{"formula": "Ga2In6PtO8", "sg": "Fm-3m, No. 225", "case": "p-type conduction", "xc": "r2SCAN + spin-orbit coupling", "remark": "The undoped crystal's own electrons and holes change the coefficient by 10 μV/K or more up to 10¹⁸ per cm³ at 600 K and up to 10¹⁹ at 900 K, and the second set's often at heavier doping and lower temperature too. Those values, of which some even have their sign reversed, hang on the gap, and on giving electrons and holes the same relaxation time. r2SCAN usually makes a gap too narrow. HSE06 gives these bands a gap of 1.47 eV; The holes are so heavy that they may hop rather than move in bands, which the calculation assumes", "highest power factor over relaxation time (300 K) [×10¹⁰ W/(m K² s)]": 16, "highest power factor over relaxation time (600 K) [×10¹⁰ W/(m K² s)]": 17, "highest power factor over relaxation time (900 K) [×10¹⁰ W/(m K² s)]": 17}
{"formula": "GaZn2AgO4", "sg": "I-42m, No. 121", "xc": "DFT (r2SCAN)", "remark": "signs depend on the cell's orientation", "ions' part of the Pockels coefficient (r63) [pm/V]": 0.01, "ions' part of the Pockels coefficient (r41) [pm/V]": 1.18}
{"formula": "MoInMnF6", "sg": "P-31c, No. 163", "case": "at 300 kelvin", "xc": "r2SCAN+U", "frequency below which heat is carried in 100 nm grains (50%) [cm-1]": 45, "frequency below which heat is carried in 100 nm grains (90%) [cm-1]": 241}
{"formula": "Ir2AuTe4", "sg": "Fd-3m, No. 227", "xc": "r2SCAN+rVV10", "absorption of a small sphere in water (400 to 700 nm) [μm²/μm³]": 12, "absorption of a small sphere in water (700 to 1350 nm) [μm²/μm³]": 5.4}
{"formula": "Ba3Sr3As4P2", "sg": "P-62m", "case": "at 600 K", "xc": "r2SCAN+rVV10", "frequency below which heat is carried in 100 nm grains (50%) [cm-1]": 53, "frequency below which heat is carried in 100 nm grains (90%) [cm-1]": 103}
{"formula": "NaRhS2", "sg": "R-3m", "xc": "DFT (PBEsol)", "computed smallest direct gap [eV]": 0.977}
{"formula": "Zn4AgRhLa2", "sg": "Amm2, No. 38", "xc": "DFT (r2SCAN)", "electrons per atom (filled shells, La 5d)": 2.7, "band centre from the Fermi level (filled shells, La 5d) [eV]": -2.32, "electrons per atom (filled shells, La 4f)": 0.2, "band centre from the Fermi level (filled shells, La 4f) [eV]": -1.55, "electrons per atom (filled shells, Rh 4d)": 8.6, "band centre from the Fermi level (filled shells, Rh 4d) [eV]": -2.23}
{"formula": "VBa2Se4", "sg": "P21/m, No. 11", "xc": "r2SCAN+rVV10", "remark": "may be too low, without LO-TO splitting", "highest phonon frequency [cm-1]": 377}
{"formula": "HfNb5Pd2", "sg": "Immm", "case": "+2% biaxial strain in the (100) plane", "xc": "DFT (r2SCAN)", "lowest optical phonon at the zone centre (negative if imaginary) [cm⁻¹]": 47.49}
{"formula": "TbY2Si6", "sg": "R-3m", "xc": "DFT (PBEsol)", "remark": "not the ground state", "energy of formation [eV per atom]": -0.65}
{"formula": "Ti2NbAlB8", "sg": "P6/mmm", "xc": "DFT (r2SCAN)", "electrons per atom (filled shells, Ti 3d)": 2.9, "band centre from the Fermi level (filled shells, Ti 3d) [eV]": -3.34, "electrons per atom (filled shells, Nb 4d)": 4.1, "band centre from the Fermi level (filled shells, Nb 4d) [eV]": -4.52, "electrons per atom (filled shells, Al 3p)": 1.4, "band centre from the Fermi level (filled shells, Al 3p) [eV]": -8.45}
{"formula": "Zr3SiO8", "sg": "I-42m, No. 121", "case": "Zr_{i} defect", "xc": "r2SCAN with HSE06 band edges", "remark": "further charges may be stable", "zero phonon line (hole capture at charge +2) [eV]": 3.05, "relaxation energy (hole capture at charge +2) [eV]": 0.61, "mean phonon energy (hole capture at charge +2) [meV]": 73, "lower bound on the Huang Rhys factor (hole capture at charge +2)": 8.4, "classical barrier to nonradiative capture (hole capture at charge +2) [eV]": 2.42, "emission peak if radiative (hole capture at charge +2) [eV]": 2.43}
{"formula": "RbClO3", "sg": "R3m, No. 160", "xc": "DFT (r2SCAN)", "mean phonon frequency (Rb) [cm-1]": 73, "mean phonon frequency (Cl) [cm-1]": 485, "mean phonon frequency (O) [cm-1]": 408}
{"formula": "Pb2SeO4F2", "sg": "C2/c, No. 15", "case": "conduction electrons", "xc": "HSE06 + spin-orbit coupling", "Seebeck coefficient at 300 K (doping 1e+18 per cm³) [μV/K]": -628, "Seebeck coefficient at 300 K (doping 1e+19 per cm³) [μV/K]": -430, "Seebeck coefficient at 300 K (doping 1e+20 per cm³) [μV/K]": -242, "Seebeck coefficient at 300 K (doping 1e+21 per cm³) [μV/K]": -93}
{"formula": "SnGa2Ca5", "sg": "I4/mcm, No. 140", "xc": "DFT (r2SCAN)", "field gradient Vzz (Ga) [×10²¹ V/m²]": -5.14, "field gradient's asymmetry (Ga)": 0.84, "quadrupole coupling size (Ga) [MHz]": 21.2, "highest NQR line (Ga) [MHz]": 11.8, "field gradient Vzz (Sn) [×10²¹ V/m²]": -1.52, "field gradient's asymmetry (Sn)": 0.00}
{"formula": "VTlCs2Se4 (100) surface", "sg": "I-42m, No. 121", "case": "d_slab = 4.2 Å", "xc": "HISS", "computed smallest direct gap [eV]": 2.876}
{"formula": "AgAlO2", "sg": "Pna21", "case": "+4.5% uniaxial strain along [001], other dimensions held", "xc": "DFT (PBEsol)", "remark": "doubtful", "static permittivity": 11.9}
{"formula": "PdNiCo4Zr4", "sg": "Pmmn, No. 59", "case": "superlattice with a 2 + 2 repeat", "xc": "PET-OMat-S (machine-learned potential)", "energy of formation [eV per atom]": -0.37}
{"formula": "VRh2Pd", "sg": "P4/mmm", "xc": "DFT (r2SCAN)", "energy of formation [eV per atom]": -0.30}
{"formula": "TiAg2S2Te", "sg": "Cmc21, No. 36", "xc": "MACE-MPA-0 (machine-learned potential)", "bulk modulus [GPa]": 33}
{"formula": "zincochromite (Cr2ZnO4)", "observed": "bulk modulus = 183.1 GPa (spinel)", "xc": "r2SCAN+U", "gap slope with pressure [meV/GPa]": 7.6, "computed gap slope with log volume [eV]": -1.51, "computed least direct gap slope with log volume [eV]": -1.51, "log moment slope with log volume": 0.22, "hydrostatic bulk modulus [GPa]": 199}
{"formula": "C6H5BrN2", "sg": "P-1, No. 2", "case": "at a pressure of 2 GPa", "xc": "HSE06+D3", "computed band gap [eV]": 3.05}
{"formula": "KGaC2O6", "sg": "R-3, No. 148", "xc": "DFT (r2SCAN)", "mean electron mass [electron masses]": 1.00}
{"formula": "Cu2RhCa6", "sg": "P21/c, No. 14", "xc": "DFT (r2SCAN)", "nearest neighbours (Ca–Rh) [Å]": 2.72, "nearest neighbours (Ca–Cu) [Å]": 2.95}
{"formula": "Ir5Re", "sg": "Cmmm, No. 65", "case": "(001) in-plane biaxial strain of +3%, no out-of-plane cell relaxation", "xc": "DFT (r2SCAN)", "lowest optical phonon at the zone centre (negative if imaginary) [cm⁻¹]": 49.94}
{"formula": "Ga3Ir4Mn", "sg": "Pmmm, No. 47", "xc": "DFT (r2SCAN)", "nearest neighbours (Ir–Ga) [Å]": 2.57, "nearest neighbours (Mn–Ir) [Å]": 2.62}
{"formula": "Fm-3m ZrO2(111) covered by P4/mmm TiAl(101)", "xc": "r2SCAN+rVV10", "remark": "this method failed a lab check: work of separation", "work of separation [J/m²]": 1.77}
{"formula": "NiMgSb", "sg": "Pnma, No. 62", "xc": "DFT (r2SCAN)", "energy of formation [eV per atom]": -0.33}
{"formula": "Gd3La13O24", "sg": "C2, No. 5", "case": "at 300 kelvin", "xc": "DFT (r2SCAN)", "lattice thermal conductivity [W/(m K)]": 6.0, "isotopically pure lattice thermal conductivity [W/(m K)]": 6.0, "lattice thermal conductivity in 100 nm grains [W/(m K)]": 3.4, "lattice thermal diffusivity [mm²/s]": 3.0, "isochoric heat capacity [MJ/(m³ K)]": 2.00, "heat capacity weighted anharmonic linewidth percent of frequency": 2.3}
{"formula": "TlAgPo", "sg": "Pnma, No. 62", "xc": "r2SCAN+rVV10", "energy above hull [meV/atom]": 14, "cohesive energy [eV/atom]": 2.79, "density [g/cm³]": 9.84, "formation energy with spin-orbit coupling [eV/atom]": -0.044}
{"formula": "ScHfRh2", "sg": "P4/mmm", "xc": "DFT (r2SCAN)", "quadrupole coupling size (Hf) [MHz]": 42.9, "highest NQR line (Hf) [MHz]": 9.20, "field gradient Vzz (Rh) [×10²¹ V/m²]": -1.23, "field gradient's asymmetry (Rh)": 0.27}
{"formula": "ordered Mg0.25Hg0.5Cd0.25Se", "sg": "I-42m, No. 121", "xc": "r2SCAN+rVV10 and r2SCAN", "remark": "signs depend on the cell's orientation", "piezoelectric strain coefficient (d14) [pC/N]": 17.4, "piezoelectric strain coefficient (d36) [pC/N]": 13.5}